Calculated properties

C2/m TaTe2(20-1) on Fd-3m Bi2Ru2O7(111) by r²SCAN+rVV10 → W_sep 0.744 J/m^2, shortest interatomic distance across the interface 2.78 Å, work function of TaTe2 minus that of Bi2Ru2O7 1.23 eV
film of TiN(100) on PtCoO2(11-20) by r²SCAN+rVV10 → W_sep 2.36 J/m^2, shortest interatomic distance across the interface 1.93 Å, work function of TiN minus that of PtCoO2 -2.03 eV
film of Mg(0001) on Ru(0001) by r²SCAN+rVV10 → W_sep 3.04 J/m^2, shortest interatomic distance across the interface 2.59 Å, work function of Mg minus that of Ru -1.28 eV
film of hexagonal CdS(0001)A on NiTiO3(0001) by r²SCAN+rVV10 → W_sep 0.90 J/m^2, shortest interatomic distance across the interface 2.29 Å, interface dipole (ID) 0.31 eV
film of PdCu3(100) on HfSi(210) by r²SCAN+rVV10 → W_sep 3.53 J/m^2, shortest interatomic distance across the interface 2.41 Å, work function of PdCu3 minus that of HfSi 0.73 eV
film of CoPt(100) on HgCdTe2(100) [zincblende (110)] by r²SCAN+rVV10 (remark: this method failed a lab check: work of separation) → W_sep 1.93 J/m^2
F-43m ScNiSb(100) on Pbam PbZrO3(001) by r²SCAN+rVV10 → W_sep 1.92 J/m^2, shortest interatomic distance across the interface 1.86 Å, interface dipole (ID) 1.33 eV
film of FeAl6(001) on PdTe(10-10) by r²SCAN+rVV10 → W_sep 1.97 J/m^2, shortest interatomic distance across the interface 2.44 Å, work function of FeAl6 minus that of PdTe -0.88 eV
Fm-3m LaN(100) on C2/c Y2MoO6(100) by r²SCAN+rVV10 → W_sep 1.38 J/m^2, shortest interatomic distance across the interface 2.41 Å, interface dipole (ID) -1.31 eV
Ia-3 Dy2O3(110) on Fm-3m PbS(100) by r²SCAN+rVV10 → W_sep 0.808 J/m^2, shortest interatomic distance across the interface 2.31 Å, interface dipole (ID) -1.22 eV
Pm-3m KTaO3(100) on F-43m GaAs(100), fit 2 by r²SCAN+rVV10 → W_sep 0.775 J/m^2, shortest interatomic distance across the interface 1.92 Å, interface dipole (ID) -2.96 eV
film of YSi(010) on CuAl2(110) by r²SCAN+rVV10 → W_sep 2.20 J/m^2, shortest interatomic distance across the interface 2.63 Å, work function of YSi minus that of CuAl2 -1.99 eV
R-3m RbTbS2(0001) on Pm-3m SrTiO3(110) by r²SCAN+rVV10 → W_sep 0.276 J/m^2, shortest interatomic distance across the interface 3.02 Å, interface dipole (ID) -2.04 eV
film of cubic TaN(100) on TiC(100) by r²SCAN+rVV10 → W_sep 4.39 J/m^2, shortest interatomic distance across the interface 2.16 Å, work function of TaN minus that of TiC -1.38 eV
film of InGaO3(10-10) on AgScSe2(10-10) by r²SCAN+rVV10 → W_sep 1.12 J/m^2, shortest interatomic distance across the interface 1.99 Å, interface dipole (ID) -0.55 eV
film of MoP(10-11) on Tc(10-11), lattice match 4 by r²SCAN+rVV10 → W_sep 4.78 J/m^2, shortest interatomic distance across the interface 2.34 Å, work function of MoP minus that of Tc -0.439 eV
R-3m Sr2NBr(10-11) on P21/m ZrS3(001) by r²SCAN+rVV10 → W_sep 0.425 J/m^2, shortest interatomic distance across the interface 3.03 Å, interface dipole (ID) -2.16 eV
P42/mnm CrO2(101) on Pm-3m TmTl(111), fit 2 by r²SCAN+rVV10 → W_sep 3.61 J/m^2, shortest interatomic distance across the interface 2.03 Å, work function of CrO2 minus that of TmTl 1.65 eV
film of Cs2P3(111) on BeO(10-10) by r²SCAN+rVV10 → W_sep 0.446 J/m^2, shortest interatomic distance across the interface 2.44 Å, interface dipole (ID) -0.894 eV
P4/nmm BiOBr(001) on P4/nmm NdSF(001) by r²SCAN+rVV10 → W_sep 0.582 J/m^2, shortest interatomic distance across the interface 3.20 Å, interface dipole (ID) -0.497 eV
film of Y4C5(010) on TaSi2(10-10) by r²SCAN+rVV10 → W_sep 3.28 J/m^2, shortest interatomic distance across the interface 1.89 Å, work function of Y4C5 minus that of TaSi2 -0.98 eV
Ta-ended Ta2N(0001) covered by Sr(001) by r²SCAN+rVV10 → W_sep 1.95 J/m^2, W_ad (capped at 2γ_metal) 0.84 J/m^2, Young's contact angle 0 degrees, interfacial separation 2.85 Å
film of rhombohedral BaTiO3(11-20) on SmSI(0001) by r²SCAN+rVV10 → W_sep 0.267 J/m^2, shortest interatomic distance across the interface 3.30 Å, interface dipole (ID) 0.163 eV
R-3m Sb2Te3(0001) on P-3m1 HfS2(0001) by r²SCAN+rVV10 → W_sep 0.26 J/m^2, shortest interatomic distance across the interface 3.58 Å, interface dipole (ID) -0.57 eV
film of Mo2GaC(0001) on CaMg2Sb2(0001) by r²SCAN+rVV10 (remark: this method failed a lab check: work of separation) → W_sep 2.30 J/m^2
film of GeS(100) on CaTiSiO5(100) by r²SCAN+rVV10 → W_sep 0.45 J/m^2, shortest interatomic distance across the interface 2.16 Å, interface dipole (ID) 0.50 eV
film of Cr2AlC(0001) on Pr(0001) by r²SCAN+rVV10 → W_sep 3.18 J/m^2, shortest interatomic distance across the interface 2.64 Å, work function of Cr2AlC minus that of Pr 1.36 eV
film of GaAs(110) on MgSe(100) by r²SCAN+rVV10 → W_sep 0.521 J/m^2, shortest interatomic distance across the interface 2.68 Å, interface dipole (ID) 0.958 eV
film of hexagonal CdS(10-10) on rhombohedral InSe(0001) by r²SCAN+rVV10 → W_sep 0.317 J/m^2, shortest interatomic distance across the interface 3.05 Å, interface dipole (ID) 0.722 eV
C2/m CuAl(11-2) on P4/nmm InBi(102) by r²SCAN+rVV10 → W_sep 1.38 J/m^2, shortest interatomic distance across the interface 2.60 Å
film of WS2(0001) on RbLaS2(0001) by r²SCAN+rVV10 → W_sep 0.23 J/m^2, shortest interatomic distance across the interface 3.34 Å, interface dipole (ID) 2.04 eV
film of PdTe2(0001) on BAs(110) by r²SCAN+rVV10 (remark: this method failed a lab check: work of separation) → W_sep 0.696 J/m^2